{"formula": "Al2PtTi3N", "sg": "Fd-3m", "xc": "r²SCAN", "ω_p [eV]": 1.84, "RMS Fermi velocity [×10⁵ m/s]": 2.20, "ρ·λ [×10⁻¹⁶ Ω m²]": 33.4}
{"formula": "Ba8As5Se", "sg": "I-4", "xc": "r2SCAN+rVV10", "ω_p [eV]": 1.21, "RMS Fermi velocity [×10⁵ m/s]": 1.46, "ρ·λ [×10⁻¹⁶ Ω m²]": 57.3, "lowest free-carrier plasma energy [eV]": 1.18, "max. plasma freq. [eV]": 1.27, "ρλ product along the best axis [×10⁻¹⁶ Ω m²]": 49.9}
{"formula": "Pd2InBi", "sg": "Pbcm", "xc": "r²SCAN", "ω_p [eV]": 4.56, "RMS Fermi velocity [×10⁵ m/s]": 6.61, "ρ·λ [×10⁻¹⁶ Ω m²]": 17.0, "lowest free-carrier plasma energy [eV]": 4.35, "max. plasma freq. [eV]": 4.74, "ρλ product along the best axis [×10⁻¹⁶ Ω m²]": 16.2}
{"formula": "MgCa7", "sg": "I4/mmm", "xc": "r²SCAN", "ω_p [eV]": 3.64, "RMS Fermi velocity [×10⁵ m/s]": 4.30, "ρ·λ [×10⁻¹⁶ Ω m²]": 17.3, "lowest free-carrier plasma energy [eV]": 3.39, "max. plasma freq. [eV]": 3.75, "ρλ product along the best axis [×10⁻¹⁶ Ω m²]": 16.3}